Q: What does r2SCAN+rVV10 give for kermesite (Sb2OS2) [P-1] (at 300 K)?
A: The lattice contribution to the thermal conductivity is 2.1 W m-1 K-1, the monoisotopic lattice thermal conductivity is 2.1 W m-1 K-1, the lattice thermal conductivity at a crystallite size of 100 nm is 1.7 W m-1 K-1, the thermal diffusivity due to phonons is 1.3 mm²/s, the volumetric heat capacity at constant volume is 1.65 MJ/(m³ K) and the anharmonic phonon linewidth as a percentage of phonon frequency (weighted by heat capacity) is 2.7.